Simulation summary

LDA predicts that simple cubic Sn has an electronic DOS in a window of about ±0.2 eV centered on the Fermi energy of 0.535 states/eV per atom and a mean Fermi velocity ⟨vF⟩ of 13.91 10⁵ m/s.
HSE06 gives the (111) surface of WMo (space group Fd-3m) (7.3 Å film) an electronic DOS in a window of about ±0.2 eV centered on the Fermi energy of 0.606 states/eV per atom.
PBEsol gives orthorhombic SrCuZn2Ga (space group Imm2, orthorhombic) an electronic DOS in a window of about ±0.2 eV centered on the Fermi energy of 0.511 states/eV per atom, a modulus of rigidity (Hill average) of 27.33 GPa, a VRH Young's modulus of 71.72 GPa, an orientationally averaged unscreened plasma frequency of 5.680 eV, a direction-averaged resistivity scaling figure of merit (ρ0λ) of 11.34 10⁻¹⁶ Ω m² and a Poisson's ratio from the Hill-averaged bulk and shear moduli of 0.312.
TASK predicts that CsVI6 (space group C2/m) has an electronic DOS in a window of about ±0.2 eV centered on the Fermi energy of 0.779 states/eV per atom, a spin polarization near EF of 50.37 % and a maximum atom-resolved spin moment of 1.879 μB.
LDA predicts that cubic W2MoCr (space group Fm-3m, cubic) has an electronic DOS in a window of about ±0.2 eV centered on the Fermi energy of 0.522 states/eV per atom and a mean Fermi velocity ⟨vF⟩ of 3.955 10⁵ m/s.
LAK predicts that Y6Al2N (space group Fm-3m) has an electronic DOS in a window of about ±0.2 eV centered on the Fermi energy of 0.877 states/eV per atom.
PBEsol predicts that orthorhombic Ga2Al2PBi3 (space group Amm2, orthorhombic) has an electronic DOS in a window of about ±0.2 eV centered on the Fermi energy of 0.115 states/eV per atom, a modulus of rigidity (Hill average) of 22.33 GPa, a VRH Young's modulus of 57.97 GPa, a Poisson's ratio from the Hill-averaged bulk and shear moduli of 0.298, a polycrystalline P-wave velocity of 3.545 km/s and a transverse acoustic velocity vT in polycrystalline form of 1.902 km/s.
v2-sregTM predicts that tetragonal Sr2InO4 (space group I4/mmm, tetragonal) has an electronic DOS in a window of about ±0.2 eV centered on the Fermi energy of 1.008 states/eV per atom.
LDA predicts that tetragonal SrMgPt2Sn (space group I-4m2, tetragonal) has an electronic DOS in a window of about ±0.2 eV centered on the Fermi energy of 0.433 states/eV per atom.
BEEF-vdW gives monoclinic ZrMo2Se4Te2 (space group Cm, monoclinic) an electronic DOS in a window of about ±0.2 eV centered on the Fermi energy of 0.508 states/eV per atom.
r2SCAN gives tetragonal Ni4Cu3 (space group I4/mmm, tetragonal) an electronic DOS in a window of about ±0.2 eV centered on the Fermi energy of 0.920 states/eV per atom, a spin polarization near EF of -62.81 % and a maximum atom-resolved spin moment of 0.647 μB.
HISS gives trigonal Pd2In3 (space group P-3m1, trigonal) (uniaxial [11-20] strain of +2%, laterally clamped) an electronic DOS in a window of about ±0.2 eV centered on the Fermi energy of 0.221 states/eV per atom, a strain energy of 3.528 meV/atom and a σ (uniaxial, tension positive) of 2.953 GPa.
LDA predicts that hexagonal Pt2Al3 (space group P6_3/mmc, hexagonal) has an electronic DOS in a window of about ±0.2 eV centered on the Fermi energy of 0.411 states/eV per atom.
PBEsol gives trigonal Ba3Zn2 (space group P-3m1, trigonal) an electronic DOS in a window of about ±0.2 eV centered on the Fermi energy of 1.163 states/eV per atom, a modulus of rigidity (Hill average) of 9.93 GPa, a VRH Young's modulus of 25.16 GPa, an elastic stiffness constant C11 of 31.51 GPa, an elastic stiffness constant C12 of 11.28 GPa and an elastic stiffness constant C13 of 11.22 GPa.
HSE06 gives orthorhombic IrB (space group Cmcm, orthorhombic) an electronic DOS in a window of about ±0.2 eV centered on the Fermi energy of 0.070 states/eV per atom and a ΔE (vs. P4/nmm phase) of -48.37 meV/atom.
LDA gives rhombohedral Ga4AlN2As3 (space group R3m, rhombohedral) (pressurized to 15 GPa) an electronic DOS in a window of about ±0.2 eV centered on the Fermi energy of 0.088 states/eV per atom.
HSE12 predicts that cubic BaBiN3 (space group Pm-3m, cubic) (with the lattice vectors of BaBiO3) has an electronic DOS in a window of about ±0.2 eV centered on the Fermi energy of 0.790 states/eV per atom, an elastic stiffness constant C11 of 218.9 GPa, an elastic stiffness constant C12 of 37.94 GPa and an elastic stiffness constant C44 of -56.85 GPa.
PBEsol predicts that MnCo4Al2Ga (space group Pmmm) has an electronic DOS in a window of about ±0.2 eV centered on the Fermi energy of 0.492 states/eV per atom, a spin polarization near EF of 54.82 %, a modulus of rigidity (Hill average) of 103.1 GPa, a VRH Young's modulus of 263.7 GPa, a maximum atom-resolved spin moment of 2.773 μB and a Poisson's ratio from the Hill-averaged bulk and shear moduli of 0.279.
PBEsol gives orthorhombic Mg2La3Sn (space group Cmmm, orthorhombic) (-1.2% [010] uniaxial strain) an electronic DOS in a window of about ±0.2 eV centered on the Fermi energy of 0.962 states/eV per atom, a strain energy of 0.493 meV/atom and a σ (uniaxial, tension positive) of -0.452 GPa.
LDA predicts that tetragonal NiPdSi2 (space group P4mm, tetragonal) has an electronic DOS in a window of about ±0.2 eV centered on the Fermi energy of 0.275 states/eV per atom and a mean Fermi velocity ⟨vF⟩ of 6.463 10⁵ m/s.
rev-vdW-DF2 predicts that tetragonal Mg2ZrTiIr2Zn2 (space group P-4m2, tetragonal) has an electronic DOS in a window of about ±0.2 eV centered on the Fermi energy of 0.721 states/eV per atom.
LDA gives orthorhombic TaNbW2 (space group Pmmm, orthorhombic) (biaxially strained by +1.5% in the (001) plane) an electronic DOS in a window of about ±0.2 eV centered on the Fermi energy of 0.703 states/eV per atom and a mean Fermi velocity ⟨vF⟩ of 6.635 10⁵ m/s.
HSE06 gives a (001)-oriented monoclinic MnCoPt2Ni2 surface (space group P2/m, monoclinic) (6.3 Å slab) an electronic DOS in a window of about ±0.2 eV centered on the Fermi energy of 0.263 states/eV per atom, a spin polarization near EF of -14.06 % and a maximum atom-resolved spin moment of 3.999 μB.
BEEF-vdW predicts that Ba5CaMg4 (space group P4/mmm) has an electronic DOS in a window of about ±0.2 eV centered on the Fermi energy of 1.093 states/eV per atom.